First-principles data

With r2SCAN+rVV10, we obtain for monoclinic CaHPO₃·H₂O in P2₁/c, no. 14 an energy above hull of 18 meV/atom, a cohesive energy of 4.72 eV/atom and a density of 2.46 g/cm³.
With DFT-r2SCAN, we obtain for trigonal LaF₃ an energy above hull of 0.0 meV/atom, a cohesive energy of 6.15 eV/atom and a density of 5.94 g/cm³. Measurements on LaF3 (P-3c1) find a cohesive energy of 6.13 eV per atom (heats of formation) and a density of 5.94 g/cm³ (given as specific gravity).
Calculations on monoclinic Tl₆ICl₅ in C2/m, no. 12 with r2SCAN+rVV10 yield an energy above hull of 42 meV/atom, a cohesive energy of 2.94 eV/atom, a density of 6.38 g/cm³ and a formation energy with spin-orbit coupling of -1.004 eV/atom.
With DFT-r2SCAN, we obtain for triclinic Na₅Bi(P₂O₇)₂ in P1̄, no. 2 an energy above hull of 1 meV/atom, a cohesive energy of 4.88 eV/atom, a density of 3.68 g/cm³ and a formation energy with spin-orbit coupling of -2.318 eV/atom.
Calculations on cubic CaCu₃O₄ in Pm3̄n, no. 223 with DFT-r2SCAN yield an energy above hull of 0.0 meV/atom, a cohesive energy of 4.54 eV/atom and a density of 5.74 g/cm³.
With r2SCAN+rVV10, we obtain for orthorhombic Ba₂HoInSe₅ in Cmc2₁, no. 36 (remark: 4f levels left out) an energy above hull of 0.0 meV/atom and a density of 5.93 g/cm³.
With DFT-r2SCAN, we obtain for monoclinic Li₃GaRh₂O₆ in C2/m, no. 12 an energy above hull of 3 meV/atom, a cohesive energy of 4.64 eV/atom and a density of 5.89 g/cm³.
Calculations on triclinic Ni(NO₃)₂·4H₂O in P1̄, no. 2 with r2SCAN+U+rVV10 yield an energy above hull of 0.0 meV/atom and a density of 2.36 g/cm³.
Calculations on CsRb3K4Br8 in R-3m with r2SCAN+rVV10 yield an energy above hull of 14 meV/atom, a cohesive energy of 3.15 eV/atom and a density of 3.21 g/cm³.
Calculations on rhombohedral CdZnTeSe in R3m, no. 160 with r2SCAN+rVV10 yield an energy above hull of 32 meV/atom, a cohesive energy of 2.70 eV/atom, a density of 5.65 g/cm³ and a formation energy with spin-orbit coupling of -0.635 eV/atom.
Calculations on triclinic SrAg₂ThBr₈ in P1̄, no. 2 with r2SCAN+rVV10 yield an energy above hull of 71 meV/atom, a cohesive energy of 3.71 eV/atom, a density of 4.98 g/cm³ and a formation energy with spin-orbit coupling of -1.502 eV/atom.
With r2SCAN+rVV10, we obtain for monoclinic RbMgInBr₄ in P2₁/m, no. 11 an energy above hull of 51 meV/atom, a cohesive energy of 3.08 eV/atom and a density of 3.79 g/cm³.